crystal & symmetry & theory & net moment per formula unit [μB] \\
\hline
cubic CrTlBr$_{3}$ & Pm$\bar{3}$m & r²SCAN+U+rVV10 & 4.0 \\
orthorhombic FeScP & Pnma & DFT (r2SCAN) & 2.01 \\